Simulation summary

r2SCAN meta-GGA gives K<sub>2</sub>BeFeO<sub>4</sub> (I-4) a total magnetic moment per formula unit of 0.00 μB.

r2SCAN meta-GGA gives Ag<sub>2</sub>TcF<sub>6</sub> (P4<sub>2</sub>/mnm) (remark: the magnetic order is undecided) a total magnetization per formula unit of 3.00 μ_B.

HSEsol gives BeCN<sub>2</sub> (Pna2<sub>1</sub>) a magnetic moment per formula unit of 0.00 μB.

HSE06 hybrid DFT gives Ca<sub>3</sub>RuFe<sub>2</sub>O<sub>9</sub> (P4/mmm) (remark: doubtful: the cells may be in different spin or electronic states, so their differences needn't come from the stated change; another spin order may be lower) a total magnetic moment of 9.52 μB/formula unit.

HSE06 hybrid DFT gives KNbO2(SeO4)·H2O (P21/c) a net moment per formula unit of 0.00 μB.

vdW-DF predicts that TiMnPb (P6<sub>3</sub>/mmc) (remark: doubtful; another spin order may be lower) has a total magnetization per formula unit of 2.18 μ_B.

GGA-PBE predicts that PbFe2SnO6 (Fm-3m) (remark: another spin order may be lower) has a magnetic moment of 6.66 μB/formula unit.

GGA-PBE gives Mn<sub>3</sub>GaC (R-3m) a magnetic moment per formula unit of 0.00 μB.

r²SCAN+U predicts that FeGa(AsO<sub>4</sub>)<sub>2</sub> (C2) (remark: the magnetic order is undecided) has a total spin moment of 5.00 μB per formula unit.

r2SCAN meta-GGA predicts that K<sub>2</sub>AgCrTe<sub>2</sub> (Pccm) has a net moment per formula unit of 0.00 μB.

r2SCAN meta-GGA predicts that FeCoAlB (F-43m) has a net magnetic moment of 0.00 μB/formula unit.

r²SCAN+rVV10 gives CuSO<sub>4</sub> (P2<sub>1</sub>/m) a total magnetic moment of 0.00 μB/formula unit.

r2SCAN meta-GGA predicts that Sr<sub>2</sub>MnSeO<sub>6</sub> (C2/m) has a total magnetization per formula unit of 0.00 μ_B.

r2SCAN meta-GGA gives La2CoCuC (P4/mmm) a net moment of 0.00 μB/formula unit.

r²SCAN+U predicts that CeYCl<sub>3</sub> (C2/m) has a total magnetic moment of 0.00 μB/formula unit.

r²SCAN+rVV10 gives BaCa2Ti2O7 (I4/mmm) a total magnetic moment of 0.00 μB per formula unit.